First-principles data

TlPbBi2 (space group P-6m2) by DFT (r2SCAN) => density 9.48 g/cm³, energy above competing phases 147 meV/atom, cohesive energy 2.26 eV/atom, states at Fermi level 0.50 per eV per atom
PbHfF6 (space group Fm-3m) by DFT (r2SCAN) => static dielectric constant 8.2
RbO2 (space group I4/mmm, no. 139) by MACE-MPA-0 (machine-learned potential) => elastic constant C44 4.12 GPa, Poisson's ratio (Hill average) 0.309
Pt2HgCd (space group P4/mmm, no. 123) by DFT (r2SCAN) => formation energy -0.22 eV per atom
Na3As-type Li3P, -2% biaxial strain in the (0001) plane by PET-OMat-S (machine-learned potential) => energy relative to the unstrained cell 4.606 meV/atom, mean in-plane stress, positive in tension -2.630 GPa
ScRh4Ir (space group Cmmm, no. 65) by DFT (r2SCAN) => magnetic moment 0.00 μB per atom
K2Bi2Ta2WO12 (space group Aea2, no. 41) by HSE06 with spin-orbit coupling => overall share of the conduction edge's spins on one axis in HSE06 100 %, valley splitting of the valence edge in HSE06 0.000 meV, excess of the least direct gap over the band gap with spin-orbit coupling in HSE06 0.02 eV
chalcopyrite AgGaTe2 by DFT-PBEsol (remark: without LO-TO splitting) => highest zone-center phonon 200 cm⁻¹
CsNiF5 (space group Immm, no. 71) by r2SCAN+rVV10 (remark: the magnetic order is undecided) => magnetic moment 0.08 μB per atom
Sr2YSbO6 (space group P21/c, no. 14) by DFT (r2SCAN) => volume 14.1 Å³ per atom
α-NaAlO2 (space group R-3m, no. 166) by DFT (r2SCAN) => density 3.60 g/cm³; vs expt.: density 3.61 g/cm³ (α-NaFeO2 type, high-pressure form, synthesised at 110 kbar and 900 C)
MgSiN2 (space group R-3m, no. 166) by DFT (r2SCAN) => density 3.98 g/cm³, energy above competing phases 291 meV/atom, cohesive energy 5.07 eV/atom; vs expt.: MgSiN2 (Pna21): density 3140 kg/m³ (ceramic, 300 K)
TaCCl6F2 (space group P1, no. 1) by r2SCAN+rVV10 => magnetic moment 0.00 μB per atom
HfTaNbN3 (space group I4mm, no. 107) by DFT (r2SCAN) => resistivity times mean free path, ρλ (along c) 213.9 10⁻¹⁶ Ω m²
NaB3O5 (space group P21) by a learned potential, quasi-harmonic to first order, on a structure that the potential relaxed and DFT didn't => mean linear thermal expansion at 300 K by a learned potential 9.8 10⁻⁶/K, mean linear thermal expansion from 300 to 1000 K by a learned potential 11.5 10⁻⁶/K, mean Grüneisen parameter at 300 K by a learned potential 0.79, thermal pressure coefficient at 300 K by a learned potential 1.79 MPa/K
NiMnF4 (space group C2/c) by r2SCAN+U => magnetic moment 0.50 μB per atom